DFT results

r²SCAN+rVV10 predicts that Li3Y3PuSe8 in R-3m, #166 has an average partial charge on lithium by Bader partitioning of 0.91 e, an average partial charge on yttrium by Bader partitioning of 1.96 e, an average partial charge on plutonium by Bader partitioning of 1.81 e and an average partial charge on selenium by Bader partitioning of -1.30 e.

DFT-HSE06 predicts that SrTiNb2O8 in C2/m, #12 (cell parameters taken from SrGeNb2O8) has a lowest Γ-point phonon frequency excluding acoustic modes (imaginary reported as negative) of 56.66 1/cm.

r²SCAN+rVV10 gives Ti5Te8 in C2/m, #12 an incompressibility of 51 GPa.

DFT-r2SCAN gives Bi2ZnTiO6 in Amm2, #38 a computed smallest direct gap including spin–orbit coupling (SOC) of 2.92 eV.